{"compound": "Lu2VMnC3", "space_group": "Cm", "method": "DFT (r2SCAN)", "density [g/cm³]": 8.94, "energy above competing phases [meV/atom]": 1, "cohesive energy [eV/atom]": 6.13, "states at Fermi level [per eV per atom]": 0.32}